antiperovskite La3InO (Pm-3m) by r2SCAN+rVV10 → N(EF) 0.52 per eV per atom